Simulation summary

1. AgNi(SO4)2 [P-1]: r2SCAN+U unit cell volume (Z = 2) 300.0 Å³